DFT results

Ag₂Ni(BO₃)₂ in C2/m, No. 12 | r²SCAN+U | mean Bader charge (Ag) 0.88 e | mean Bader charge (Ni) 1.46 e | mean Bader charge (B) 2.41 e | mean Bader charge (O) -1.34 e
IrIn₃ in P4₂/mnm, No. 136 | DFT-r2SCAN | mean Bader charge (Ir) -1.22 e | mean Bader charge (In) 0.41 e
Zr3NiSi2 in Pnma | DFT-r2SCAN | mean Bader charge (Zr) 1.40 e | mean Bader charge (Ni) -1.20 e | mean Bader charge (Si) -1.50 e
NH₄AuI₃ in P1̄, No. 2 | r²SCAN+rVV10 | mean Bader charge (N) -1.15 e | mean Bader charge (H) 0.48 e | mean Bader charge (Au) 0.11 e | mean Bader charge (I) -0.29 e
Hf₂Zr₃Co₂ in C2/m, No. 12 | DFT-r2SCAN | mean Bader charge (Hf) 0.64 e | mean Bader charge (Zr) 0.88 e | mean Bader charge (Co) -1.96 e
RaAc₂F₈ in C2/m, No. 12 | DFT-r2SCAN | mean Bader charge (Ra) 1.79 e | mean Bader charge (Ac) 2.48 e | mean Bader charge (F) -0.84 e
La₅S₇ in C2/m, No. 12 | r²SCAN+rVV10 | mean Bader charge (La) 1.86 e | mean Bader charge (S) -1.33 e
KTi₂H₂F₁₁ in P1̄, No. 2 | DFT-r2SCAN | mean Bader charge (K) 0.93 e | mean Bader charge (Ti) 2.54 e | mean Bader charge (H) 0.75 e | mean Bader charge (F) -0.68 e
La₁₂MgCu₅ in Immm, No. 71 | DFT-r2SCAN | mean Bader charge (La) 0.68 e | mean Bader charge (Mg) -1.02 e | mean Bader charge (Cu) -1.43 e
Mn₂Co₂Al₇ in C2/m, No. 12 | DFT-r2SCAN | mean Bader charge (Mn) -2.08 e | mean Bader charge (Co) -2.10 e | mean Bader charge (Al) 1.19 e
La₂CuAu₃Ge₄ in P4̄m2, No. 115 | DFT-r2SCAN | mean Bader charge (La) 1.64 e | mean Bader charge (Cu) -0.11 e | mean Bader charge (Au) -1.00 e | mean Bader charge (Ge) -0.04 e
Cs₄Cu₃F₁₀ in C2/m, No. 12 | r²SCAN+U | mean Bader charge (Cs) 0.92 e | mean Bader charge (Cu) 1.40 e | mean Bader charge (F) -0.79 e